When HfTi2Te3 (P-62c, no. 190) is calculated with r2SCAN-L (remark: doubtful: it includes the strain energy of another functional's geometry), the enthalpy of mixing ΔH_mix from the P-6m2 end members TiTe and HfTe is 10.61 meV per atom.